Calculated properties

hexagonal MoTe2(0001) grown on As2SO6(001) by r²SCAN+rVV10 with HSE06 band edges => valence band offset (MoTe2 relative to As2SO6) 2.85 eV, conduction band offset (MoTe2 relative to As2SO6) -1.66 eV
WO3(001) grown on HfSe3(001) by r²SCAN+rVV10 with HSE06 band edges => valence band offset (WO3 relative to HfSe3) -2.37 eV, conduction band offset (WO3 relative to HfSe3) -1.54 eV
SnO(001) grown on CuGaSe2(110) by r²SCAN+rVV10 with HSE06 band edges => valence band offset (SnO relative to CuGaSe2) 0.310 eV, conduction band offset (SnO relative to CuGaSe2) -0.812 eV
tetragonal PbTiO3(100) grown on SrNb2O6(011) by r²SCAN+rVV10 with HSE06 band edges => valence band offset (PbTiO3 relative to SrNb2O6) 1.27 eV, conduction band offset (PbTiO3 relative to SrNb2O6) -0.38 eV
trigonal Si3N4(10-10) grown on GeSb2Te4(0001) by r²SCAN+rVV10 with HSE06 band edges => valence band offset (Si3N4 relative to GeSb2Te4) -1.99 eV
InGaP2(100) [zincblende (110)] grown on AgInS2(110) by r²SCAN+rVV10 with HSE06 band edges (remark: not checked against measurements) => valence band offset (InGaP2 relative to AgInS2) 0.50 eV, conduction band offset (InGaP2 relative to AgInS2) 0.82 eV
AlN(10-10) grown on ScTaO4(010) by r²SCAN+rVV10 with HSE06 band edges => valence band offset (AlN relative to ScTaO4) 1.74 eV, conduction band offset (AlN relative to ScTaO4) 1.59 eV
CaI2(0001) grown on GaAs(111)A, fit 3 by r²SCAN+rVV10 with HSE06 band edges => valence band offset (CaI2 relative to GaAs) -2.54 eV, conduction band offset (CaI2 relative to GaAs) 0.433 eV
C2/m As2Te3(001) on I-42m Cu2WS4(001) by r²SCAN+rVV10 with HSE06 band edges => valence band offset (As2Te3 relative to Cu2WS4) 1.46 eV, conduction band offset (As2Te3 relative to Cu2WS4) -0.181 eV
YF3(010) grown on MgF2(110) by r²SCAN+rVV10 with HSE06 band edges => valence band offset (YF3 relative to MgF2) -0.157 eV, conduction band offset (YF3 relative to MgF2) 0.526 eV
RuP2(010) grown on Lu2WO6(100) by r²SCAN+rVV10 with HSE06 band edges => valence band offset (RuP2 relative to Lu2WO6) 3.09 eV, conduction band offset (RuP2 relative to Lu2WO6) -0.606 eV
Fm-3m RbF(100) on I-42m Cu2CdGeSe4(001) by r²SCAN+rVV10 with HSE06 band edges => valence band offset (RbF relative to Cu2CdGeSe4) -4.00 eV, conduction band offset (RbF relative to Cu2CdGeSe4) 2.91 eV
CuAlTe2(001) grown on InGaAs2(001) [zincblende (100)], fit 4 by r²SCAN+rVV10 with HSE06 band edges (remark: not checked against measurements) => valence band offset (CuAlTe2 relative to InGaAs2) 0.13 eV, conduction band offset (CuAlTe2 relative to InGaAs2) 1.68 eV
ZnSiAs2(110) grown on CuInS2(110) by HSE06 (remark: not checked against measurements) => valence band offset (ZnSiAs2 relative to CuInS2) 0.46 eV, conduction band offset (ZnSiAs2 relative to CuInS2) 0.96 eV
Cs2HgO2(110) grown on hexagonal GaN(11-20) by r²SCAN+rVV10 with HSE06 band edges => valence band offset (Cs2HgO2 relative to GaN) -0.299 eV, conduction band offset (Cs2HgO2 relative to GaN) -0.0904 eV
BiAlO3(11-20) grown on trigonal SiO2(10-10) by r²SCAN+rVV10 with HSE06 band edges => valence band offset (BiAlO3 relative to SiO2) 1.49 eV, conduction band offset (BiAlO3 relative to SiO2) -2.70 eV
tetragonal GeO2(100) grown on PrOI(001) by r²SCAN+rVV10 with HSE06 band edges (remark: 4f levels left out) => valence band offset (GeO2 relative to PrOI) -2.67 eV, conduction band offset (GeO2 relative to PrOI) -3.25 eV
AlF3(01-12) grown on InSb(110) by r²SCAN+rVV10 with HSE06 band edges => valence band offset (AlF3 relative to InSb) -7.99 eV
ZnO(11-20) grown on Ba2MgWO6(111) by r²SCAN+rVV10 with HSE06 band edges => valence band offset (ZnO relative to Ba2MgWO6) 0.98 eV, conduction band offset (ZnO relative to Ba2MgWO6) -0.79 eV
BaSiO3(001) grown on GaP(100) by r²SCAN+rVV10 with HSE06 band edges => valence band offset (BaSiO3 relative to GaP) -3.22 eV, conduction band offset (BaSiO3 relative to GaP) 1.03 eV
LaCuO2(01-12) grown on LaOF(100) by r²SCAN+rVV10 with HSE06 band edges => valence band offset (LaCuO2 relative to LaOF) 1.14 eV, conduction band offset (LaCuO2 relative to LaOF) -1.44 eV
AlSb(110) grown on TlBr(110) by r²SCAN+rVV10 with HSE06 band edges => valence band offset (AlSb relative to TlBr) 1.36 eV, conduction band offset (AlSb relative to TlBr) 1.06 eV
CaSe(100) grown on CaMg2As2(10-11) by r²SCAN+rVV10 with HSE06 band edges => valence band offset (CaSe relative to CaMg2As2) -1.17 eV, conduction band offset (CaSe relative to CaMg2As2) -0.162 eV
K3OI(100) grown on Ta3N5(110) by r²SCAN+rVV10 with HSE06 band edges => valence band offset (K3OI relative to Ta3N5) -1.04 eV, conduction band offset (K3OI relative to Ta3N5) -0.921 eV